r²SCAN with HSE06 band edges gives a hydrogen self-interstitial (Hᵢ) in Ca(OH)Cl [P6₃mc] (growth conditions giving the lowest defect formation energy) a defect formation energy at mid-gap of 1.95 eV.
r²SCAN with HSE06 band edges predicts that a barium-site vacancy (VBa) in BaSm₂PtO₅ [P4/mbm] (growth conditions giving the lowest defect formation energy) (remark: further charges may be stable) has a defect formation energy at mid-gap of 0.12 eV.
r²SCAN with HSE06 band edges predicts that As on Ga's site in alpha-quartz-type GaAsO4 [P3121] (in the growth that favours it most) (remark: further charges may be stable) has a defect formation energy at mid-gap of 0.93 eV.
r²SCAN with HSE06 band edges predicts that N on O's site in Y4Zr3O12 [P-1] (site 2i at 0.17 0.43 0.57, in the growth that favours it most) has a defect formation energy at mid-gap of 1.41 eV.
r²SCAN+rVV10 with HSE06 band edges predicts that oxygen incorporated on the antimony sublattice (OSb) in Sr₂MgBiSb [Cmc2₁] (growth conditions giving the lowest defect formation energy) has a defect formation energy at mid-gap of 2.73 eV.
r²SCAN with HSE06 band edges gives indium incorporated on the cadmium sublattice (InCd) in Cu₂CdSiTe₂S₂ [Fmm2] (growth conditions giving the lowest defect formation energy) a defect formation energy at mid-gap of 0.67 eV.
r²SCAN with HSE06 band edges predicts that Ca vacancy in Ca2Al2Hf2O9 [Pbcn] (in the growth that favours it most) has a defect formation energy at mid-gap of 0.52 eV.
r²SCAN+rVV10 with HSE06 band edges predicts that bismuth incorporated on the lead sublattice (BiPb) in galena (PbS) (growth conditions giving the lowest defect formation energy) (remark: further charges may be stable) has a defect formation energy at mid-gap of 0.01 eV.
r²SCAN with HSE06 band edges predicts that As on P's site in Cd2Si2AsP3 [C2] (site 4c at 0.25 0.24 0.3, in the growth that favours it most) has a defect formation energy at mid-gap of 0.03 eV.
r²SCAN with HSE06 band edges gives Lu vacancy in scheelite LuNbO4 [I41/a] (in the growth that favours it most) (remark: further charges may be stable) a defect formation energy at mid-gap of 1.81 eV.
r²SCAN+rVV10 with HSE06 band edges predicts that N on S's site in LaPS4 [I41/acd] (site 32g at 0.07 0.0 0.84, in the growth that favours it most) has a defect formation energy at mid-gap of 1.52 eV.
r²SCAN+rVV10 with HSE06 band edges gives P on Si's site in Li2In2SiSe6 [Cc] (in the growth that favours it most) (remark: further charges may be stable) a defect formation energy at mid-gap of 0.41 eV.
r²SCAN+rVV10 with HSE06 band edges predicts that beryllium on the magnesium site (BeMg) in MgBe₂Te₃ [Cc] (growth conditions giving the lowest defect formation energy) has a defect formation energy at mid-gap of 0.03 eV.
r²SCAN with HSE06 band edges predicts that antimony incorporated on the tin sublattice (SbSn) in Ga₄SnS₇ [Pc] (growth conditions giving the lowest defect formation energy) has a defect formation energy at mid-gap of 0.47 eV.
r²SCAN with HSE06 band edges predicts that magnesium incorporated on the yttrium sublattice (MgY) in Y₆MoO₁₂ [R3̄] (growth conditions giving the lowest defect formation energy) (remark: further charges may be stable) has a defect formation energy at mid-gap of 1.23 eV.
r²SCAN with HSE06 band edges gives an oxygen-site vacancy (VO) in Lu₃ScO₆ [R3̄] (18f (0.03, 0.21, 0.4), growth conditions giving the lowest defect formation energy) a defect formation energy at mid-gap of -0.46 eV.